DFT results

At the r2SCAN level, trigonal RbMgRu$_2$O$_8$ (No. 147) shows an energy above hull of 75 meV/atom, a cohesive energy of 4.51 eV/atom, a states at Fermi level of 0.71 per eV per atom, an unenhanced Sommerfeld coefficient of 20.2 mJ/(mol K²) and a density of 3.67 g/cm³.
At the r2SCAN level, trigonal LiAcCu$_2$As$_2$ (No. 164) shows an energy above hull of 0.0 meV/atom, a cohesive energy of 3.92 eV/atom, a states at Fermi level of 0.04 per eV per atom, an unenhanced Sommerfeld coefficient of 0.60 mJ/(mol K²), a density of 7.59 g/cm³ and a formation energy with spin-orbit coupling of -0.813 eV/atom.
At the r2SCAN level, Ti2Co2Au (P4/mbm) shows an energy above hull of 83 meV/atom, a cohesive energy of 4.76 eV/atom, a states at Fermi level of 0.60 per eV per atom, an unenhanced Sommerfeld coefficient of 7.05 mJ/(mol K²), a density of 9.92 g/cm³ and a formation energy with spin-orbit coupling of -0.324 eV/atom.
At the r²SCAN+U+rVV10 level, trigonal Cs$_3$Mn$_2$InCl$_9$ (No. 164) shows an energy above hull of 46 meV/atom, a states at Fermi level of 0.13 per eV per atom, an unenhanced Sommerfeld coefficient of 4.7 mJ/(mol K²) and a density of 3.75 g/cm³.
At the r2SCAN level, orthorhombic ZrCu$_6$Al$_6$ (No. 71) shows an energy above hull of 0.0 meV/atom, a cohesive energy of 4.27 eV/atom, a states at Fermi level of 0.33 per eV per atom, an unenhanced Sommerfeld coefficient of 10.1 mJ/(mol K²) and a density of 5.86 g/cm³.
At the r2SCAN level, tetragonal Nb$_6$VCr (No. 139) shows an energy above hull of 89 meV/atom, a cohesive energy of 5.77 eV/atom, a states at Fermi level of 1.12 per eV per atom, an unenhanced Sommerfeld coefficient of 21.12 mJ/(mol K²) and a density of 8.12 g/cm³.
At the r2SCAN level, tetragonal NiRh$_5$Pt$_4$ (No. 123) shows an energy above hull of 44 meV/atom, a cohesive energy of 5.47 eV/atom, a states at Fermi level of 1.35 per eV per atom, an unenhanced Sommerfeld coefficient of 31.8 mJ/(mol K²), a density of 15.93 g/cm³ and a formation energy with spin-orbit coupling of -0.016 eV/atom.
At the r2SCAN level, cubic WMn$_4$Ir (No. 216) shows an energy above hull of 294 meV/atom, a cohesive energy of 4.62 eV/atom, a states at Fermi level of 0.72 per eV per atom, an unenhanced Sommerfeld coefficient of 10.20 mJ/(mol K²), a density of 13.04 g/cm³ and a formation energy with spin-orbit coupling of 0.053 eV/atom.
At the r²SCAN+rVV10 level, K3Ce3InS8 (R-3m) shows an energy above hull of 49 meV/atom, a cohesive energy of 4.69 eV/atom, a states at Fermi level of 1.00 per eV per atom, an unenhanced Sommerfeld coefficient of 35.4 mJ/(mol K²) and a density of 3.56 g/cm³.
At the r2SCAN level, tetragonal Fe$_2$Sb (No. 139) shows an energy above hull of 31 meV/atom, a cohesive energy of 3.93 eV/atom, a states at Fermi level of 0.43 per eV per atom, an unenhanced Sommerfeld coefficient of 3.06 mJ/(mol K²), a density of 7.88 g/cm³ and a formation energy with spin-orbit coupling of 0.034 eV/atom.
According to r2SCAN, Y3Fe7Si2 (R-3m) has an energy above hull of 93 meV/atom, a cohesive energy of 4.77 eV/atom, a states at Fermi level of 0.45 per eV per atom, an unenhanced Sommerfeld coefficient of 12.7 mJ/(mol K²) and a density of 6.36 g/cm³.
According to r²SCAN+U+rVV10, tetragonal K$_2$CrI$_4$ (No. 139) has an energy above hull of 59 meV/atom, a states at Fermi level of 0.10 per eV per atom, an unenhanced Sommerfeld coefficient of 1.75 mJ/(mol K²), a density of 3.82 g/cm³ and a formation energy with spin-orbit coupling of -1.138 eV/atom.
According to r2SCAN, hexagonal BaYMg$_6$ (No. 187) has an energy above hull of 108 meV/atom, a cohesive energy of 2.04 eV/atom, a states at Fermi level of 0.85 per eV per atom, an unenhanced Sommerfeld coefficient of 15.92 mJ/(mol K²) and a density of 2.73 g/cm³.
At the r2SCAN level, tetragonal LaSc$_2$Pd$_9$ (No. 123) shows an energy above hull of 11 meV/atom, a cohesive energy of 4.91 eV/atom, a states at Fermi level of 0.41 per eV per atom, an unenhanced Sommerfeld coefficient of 11.6 mJ/(mol K²) and a density of 9.87 g/cm³.
According to r2SCAN, Co3Pd4 (C2/m) has an energy above hull of 56 meV/atom, a cohesive energy of 4.33 eV/atom, a states at Fermi level of 0.68 per eV per atom, an unenhanced Sommerfeld coefficient of 11.27 mJ/(mol K²) and a density of 10.57 g/cm³.
At the r2SCAN level, orthorhombic BaAg$_2$ZnGa (No. 44) shows an energy above hull of 67 meV/atom, a cohesive energy of 2.66 eV/atom, a states at Fermi level of 0.49 per eV per atom, an unenhanced Sommerfeld coefficient of 5.80 mJ/(mol K²) and a density of 6.94 g/cm³.
At the r2SCAN level, orthorhombic Sr$_6$MgAu (No. 38) shows an energy above hull of 67 meV/atom, a cohesive energy of 2.17 eV/atom, a states at Fermi level of 0.87 per eV per atom, an unenhanced Sommerfeld coefficient of 16.40 mJ/(mol K²), a density of 3.35 g/cm³ and a formation energy with spin-orbit coupling of -0.182 eV/atom.
At the r2SCAN level, hexagonal La$_2$Cu$_3$Zn$_6$ (No. 189) shows an energy above hull of 102 meV/atom, a cohesive energy of 2.80 eV/atom, a states at Fermi level of 0.54 per eV per atom, an unenhanced Sommerfeld coefficient of 14.1 mJ/(mol K²) and a density of 7.11 g/cm³.
At the r2SCAN level, SmRu4B4 (I41/acd) shows an energy above hull of 16 meV/atom, a states at Fermi level of 0.76 per eV per atom, an unenhanced Sommerfeld coefficient of 16.20 mJ/(mol K²) and a density of 9.43 g/cm³.
According to r2SCAN, tetragonal TaMnRu$_2$ (No. 123) has an energy above hull of 0.0 meV/atom, a cohesive energy of 6.34 eV/atom, a states at Fermi level of 0.41 per eV per atom, an unenhanced Sommerfeld coefficient of 3.84 mJ/(mol K²), a density of 12.39 g/cm³ and a formation energy with spin-orbit coupling of -0.398 eV/atom.
At the r2SCAN level, orthorhombic MgHf$_2$N$_3$ (No. 62) shows an energy above hull of 5 meV/atom, a cohesive energy of 6.57 eV/atom, a states at Fermi level of 0.15 per eV per atom, an unenhanced Sommerfeld coefficient of 2.10 mJ/(mol K²), a density of 10.46 g/cm³ and a formation energy with spin-orbit coupling of -1.769 eV/atom.
According to r2SCAN, orthorhombic Y$_6$RhAg$_5$ (No. 65) has an energy above hull of 4 meV/atom, a cohesive energy of 4.12 eV/atom, a states at Fermi level of 0.63 per eV per atom, an unenhanced Sommerfeld coefficient of 17.9 mJ/(mol K²) and a density of 7.03 g/cm³.
At the r²SCAN+U level, monoclinic KFeTc$_2$O$_8$ (No. 12) shows an energy above hull of 100 meV/atom, a states at Fermi level of 0.29 per eV per atom, an unenhanced Sommerfeld coefficient of 8.3 mJ/(mol K²) and a density of 3.49 g/cm³.
According to r2SCAN, monoclinic Cr$_2$As$_3$ (No. 12) has an energy above hull of 96 meV/atom, a cohesive energy of 3.35 eV/atom, a states at Fermi level of 0.23 per eV per atom, an unenhanced Sommerfeld coefficient of 2.65 mJ/(mol K²) and a density of 6.33 g/cm³.